Simulation summary

According to HSE06, K3Sm2AcTe6 (space group C2/m) (remark: 4f levels left out) has a theoretical least direct gap of 2.57 eV, a theoretical band gap with spin-orbit coupling of 1.81 eV and a theoretical least direct gap with spin-orbit coupling of 2.43 eV.
According to r2SCAN, tetragonal Y2IrAl8 (space group P4/mmm, no. 123) has a unscreened plasma energy of free electrons of 4.69 eV, a least unscreened plasma energy over polarisations of 3.16 eV, a lowest plasmon of 15.83 eV, a sunlight absorbed by an opaque piece of 42 %, a daylight through a 10 nm film of 20 % and a width of hyperbolic range of 0.00 eV.